DFT results

| Formula | Space group | Case | Method | Remark | Result |
|---|---|---|---|---|---|
| BaPbBr4 | P4/mmm | - | HSE06 hybrid DFT | - | computed energy gap 3.52 eV |
| Cr2Co3Sn2 | R3m | +2% (0001) biaxial strain, out-of-plane dimension fixed | CHGNet 0.3.0 (machine-learned potential) | - | strain energy per atom 8.666 meV/atom; average in-plane stress (σxx + σyy)/2 (tensile > 0) 4.331 GPa |
| Sr2AgHgCdV3O12 | Ibca | (001) surface | r2SCAN meta-GGA | may be polar | specific surface energy 0.75 J/m² |
| BiAlO4 | Cmmm | - | r2SCAN meta-GGA | - | elastic constant C11 484 GPa; elastic constant C12 10.0 GPa; elastic constant C13 78.3 GPa; elastic constant C22 350 GPa; elastic constant C23 183 GPa; elastic constant C33 389 GPa |
| CaMg2PBi | P3m1 | neutral Mg-on-Ca antisite, 45-atom cell, from the pure elements | HSE06 hybrid DFT | doubtful: it includes the strain energy of another functional's geometry | formation enthalpy 1.92 eV |
| RuSi | P21/c | - | PBEsol+DMFT | - | max. long-lived d moment (PM state) 0.095 μ_B; largest instantaneous d-shell magnetic moment 1.438 μ_B; quasi-particle mass in units of the bare band mass 1.126 |
| Mn3Si | Pmmn | (010) surface, ending in 2 Mn over MnSi and, on the other side, ending in MnSi over 2 Mn | r2SCAN meta-GGA | - | average surface energy of the two slab faces 1.81 J/m²; mean tensile surface stress averaged over in-plane directions 1.7 N/m |
| MgRuCuSi | F-43m | - | GGA-PBEsol | - | formation enthalpy -0.17 eV atom⁻¹ |
| LaYO3 | P-6m2 | - | HSE06 hybrid DFT | - | computed energy gap 3.15 eV |
| Au6Zn2Sn | C2/m | - | r2SCAN meta-GGA | - | mean atomic volume 18.2 A^3/atom |
| Cs3Dy2YS6 | C2/m | - | r²SCAN+rVV10 | - | formation enthalpy -2.18 eV atom⁻¹ |
| Pd2As | Cmc2_1 | hole carriers | r²SCAN + SOC | The undoped crystal's own electrons and holes change the coefficient by 10 μV/K or more up to 10²¹ per cm³ at 300 K, up to 10²¹ at 600 K and up to 10²¹ at 900 K, and the second set's often at heavier doping and lower temperature too. Those values, of which some even have their sign reversed, hang on the overlap, and on giving electrons and holes the same relaxation time. r2SCAN can close a real gap. HSE06 gives these bands no gap | Seebeck coefficient at 900 K and a carrier concentration of 1e+18 cm⁻³ 0 uV/K; Seebeck coefficient at 900 K and a carrier concentration of 1e+19 cm⁻³ 0 uV/K; Seebeck coefficient at 900 K and a carrier concentration of 1e+20 cm⁻³ 1 uV/K; Seebeck coefficient at 900 K and a carrier concentration of 1e+21 cm⁻³ 6 uV/K |
| Ag1.125Cu1.875PS4 | Pmn2_1 | disordered solid solution | HSE06 hybrid DFT | - | computed band gap with SOC 2.30 eV; computed smallest direct gap 2.38 eV; computed Eg bowing factor 0.40 eV |
| RbCr3F9 | P6/mmm | - | r²SCAN+U | - | electric field gradient (EFG) Vzz at rubidium nuclei 2.66 ×10²¹ V/m²; (Vxx − Vyy)/Vzz at the Rb site 0.00; abs(CQ) for Rb 8.58 MHz; highest Rb NQR frequency 4.29 MHz; electric field gradient (EFG) Vzz at chromium nuclei -5.00 ×10²¹ V/m²; (Vxx − Vyy)/Vzz at the Cr site 0.27 |
| RbY3F10 | P6_3mc | - | r2SCAN meta-GGA | - | electron DOS effective mass 1.1 m0; electron effective density of states (Nc) at 300 K 2.9e+19 per cm³; energy difference between the first and second conduction bands 0.12 eV; DOS effective mass m*_DOS (holes) 31 m0; effective density of states for holes at T = 300 K 4.3e+21 per cm³; VB1–VB2 splitting 0.00 eV |
| K3Cd2SbO6 | C2/m | N(O), 4i site at (0.27, 0, 0.69), under the growth conditions most favorable for the defect | r²SCAN with HSE06 band edges | - | formation energy (EF = Eg/2) 3.30 eV |